{"formula": "Lu2LiNaO4", "sg": "No. 119", "xc": "HSE06 hybrid DFT", "unit cell volume [Å³]": 198.9, "number of atoms in the cell": 16}
{"formula": "Al4Ga3InSe8", "sg": "No. 156", "xc": "HSE06+D3", "unit cell volume [Å³]": 413.4, "number of atoms in the cell": 16}
{"formula": "Zn2MoO7Se", "sg": "No. 4", "xc": "vdW-DF2", "unit cell volume (Z = 2) [Å³]": 336.6, "volume per atom [Å³]": 15.30}
{"formula": "Sn5ZnLi2", "sg": "No. 122", "xc": "r2SCAN meta-GGA", "volume of the conventional unit cell (32 atoms) [Å³]": 866.6}
{"formula": "K3YSi2O7", "sg": "P63/mcm", "xc": "r2SCAN meta-GGA", "volume of the unit cell [Å³]": 1208, "number of formula units Z": 6, "volume per atom [Å³]": 15.49}
{"formula": "Sc2GeS", "sg": "No. 141", "xc": "r2SCAN meta-GGA", "unit-cell volume (16 atoms) [Å³]": 310.7, "volume per atom [Å³]": 19.42}
{"formula": "Pb3O2Se", "sg": "No. 12", "xc": "r2SCAN meta-GGA", "cell volume (24 atoms) [Å³]": 662.4}
{"formula": "LaBiAl2O6", "sg": "Imm2", "xc": "SevenNet-0 (machine-learned potential)", "unit cell volume [Å³]": 225.4, "number of atoms in the cell": 20}
{"formula": "Hf2Nb2C3", "sg": "C2/m", "xc": "r2SCAN meta-GGA", "cell volume V [Å³]": 187.7, "number of formula units Z": 2, "volume per atom [Å³]": 13.41}
{"formula": "CsScS2", "sg": "R-3m", "xc": "r2SCAN meta-GGA", "unit cell volume (hexagonal axes, Z = 3) [Å³]": 312.4}
{"formula": "Sn2TlNa", "sg": "No. 123", "xc": "r2SCAN meta-GGA", "unit cell volume [Å³]": 107.5, "number of formula units Z": 1}
{"formula": "Cr2Ni2Se5", "sg": "No. 12", "xc": "r²SCAN+rVV10", "volume of the unit cell (36 atoms) [Å³]": 665.6}
{"formula": "ThNaKCl6", "sg": "No. 8", "xc": "GGA-PBEsol", "unit cell volume [Å³]": 582.4, "number of atoms in the cell": 18}
{"formula": "GaLiSe2", "sg": "No. 115", "xc": "PET-MAD-S 1.6 (machine-learned potential)", "unit cell volume (Z = 1) [Å³]": 92.41}
{"formula": "VTiB", "sg": "No. 62", "xc": "GGA-PBE", "unit cell volume (Z = 4) [Å³]": 141.1, "volume per atom [Å³]": 11.76}
{"formula": "NbSiP", "sg": "No. 129", "xc": "MS1", "cell volume [Å³]": 90.59, "number of atoms in the cell": 6, "volume per atom [Å³]": 15.10}
{"formula": "LiBaSnTaO6", "sg": "R3", "xc": "r2SCAN meta-GGA", "conventional cell volume (hexagonal axes) [Å³]": 392.4, "number of atoms in the cell": 30}
{"formula": "SrAgTeF", "sg": "P4/nmm", "xc": "SOGGA", "volume of the conventional unit cell [Å³]": 172.5, "number of atoms in the cell": 8}
{"formula": "Al13O20", "sg": "C2/m", "xc": "r2SCAN meta-GGA", "volume of the conventional unit cell (Z = 2) [Å³]": 629.0}
{"formula": "Ti3SiC", "sg": "No. 63", "xc": "r2SCAN meta-GGA", "unit cell volume [Å³]": 270.2, "number of formula units Z": 4}
{"formula": "CaCsSb", "sg": "No. 129", "xc": "r²SCAN+rVV10", "unit cell volume [Å³]": 255.5, "number of formula units Z": 2, "volume per atom [Å³]": 42.58}
{"formula": "SnIn3Rh2Lu3", "sg": "No. 174", "xc": "GGA-PBE", "unit cell volume (9 atoms) [Å³]": 198.7, "volume per atom [Å³]": 22.08}
{"formula": "AuCsI2Cl", "sg": "No. 139", "xc": "r²SCAN+rVV10", "volume of the unit cell [Å³]": 737.4, "number of formula units Z": 4}
{"formula": "CsCl-type LuPd", "sg": "Pm-3m", "xc": "r2SCAN meta-GGA", "volume of the unit cell [Å³]": 39.86, "number of formula units Z": 1, "volume per atom [Å³]": 19.93}